DFT results

Task: estimate the r²SCAN+rVV10 result for AlBi2Se4 [R-3m].
Answer: cell volume (hexagonal axes) 527.6 Å³, number of atoms in the cell 21 and volume per atom 25.12 Å³

Task: estimate the HSE06 result for TaAsSe [Immm].
Answer: unit cell volume 223.3 Å³ and number of atoms in the cell 12

Q: What does r2SCAN give for K2MgCuH5 [Cmc2_1]?
A: The unit cell volume is 523.1 Å³ and the number of formula units Z is 4.

Task: estimate the GFN1-xTB (tight binding) result for NbSi7C8 [P3m1].
Answer: cell volume (Z = 1) 185.7 Å³